Calculated properties

According to r²SCAN, NaLi$_{2}$AuO$_{2}$ (Pnnm) has a nearest neighbours (Li–O) of 1.91 Å, a nearest neighbours (Au–O) of 2.02 Å and a nearest neighbours (Na–O) of 2.43 Å.

According to r2SCAN+U, thortveitite-type Mn$_{2}$As$_{2}$O$_{7}$ has a nearest neighbours (As–O) of 1.68 Å and a nearest neighbours (Mn–O) of 2.13 Å.

According to r²SCAN, Ti$_{4}$NbFe (C2/m) has a nearest neighbours (Ti–Fe) of 2.46 Å and a nearest neighbours (Nb–Fe) of 2.77 Å.

At the r2SCAN+rVV10 level, HgIn2Te2 (P21/m) shows a nearest neighbours (Hg–In) of 2.92 Å and a nearest neighbours (In–Te) of 2.98 Å.

At the r²SCAN level, Cu$_{2}$TiSn (P6$_{3}$/mmc) shows a nearest neighbours (Cu–Cu) of 2.39 Å, a nearest neighbours (Cu–Sn) of 2.57 Å and a nearest neighbours (Cu–Ti) of 2.72 Å.

At the r²SCAN level, HfZr$_{3}$Sn$_{2}$ (P$\bar{4}$m2) shows a nearest neighbours (Hf–Zr) of 2.93 Å and a nearest neighbours (Zr–Sn) of 2.96 Å.

At the r²SCAN level, LaCu11Ga (C2/m) shows a nearest neighbours (Cu–Cu) of 2.41 Å, a nearest neighbours (Cu–Ga) of 2.41 Å and a nearest neighbours (La–Cu) of 3.07 Å.

According to r²SCAN, ZrO(SeO$_{4}$) (C2/c) has a nearest neighbours (Se–O) of 1.63 Å and a nearest neighbours (Zr–O) of 1.98 Å.

According to r²SCAN, Ca$_{2}$NiCoN$_{2}$ (P4$_{2}$/mnm) has a nearest neighbours (Co–N) of 1.75 Å, a nearest neighbours (Ni–N) of 1.79 Å and a nearest neighbours (Ca–N) of 2.50 Å.

At the r²SCAN level, NiCu15 (P-6m2) shows a nearest neighbours (Cu–Cu) of 2.51 Å and a nearest neighbours (Ni–Cu) of 2.52 Å.

At the r²SCAN level, Sc$_{2}$Zr$_{4}$Ga$_{3}$N$_{3}$ (C2/c) shows a nearest neighbours (Sc–N) of 2.23 Å, a nearest neighbours (Zr–N) of 2.25 Å and a nearest neighbours (Zr–Ga) of 2.92 Å.

At the r2SCAN+U level, PbCrSbO$_{6}$ (P$\bar{3}$1c) shows a nearest neighbours (Cr–O) of 1.98 Å, a nearest neighbours (Sb–O) of 1.98 Å and a nearest neighbours (Pb–O) of 2.21 Å.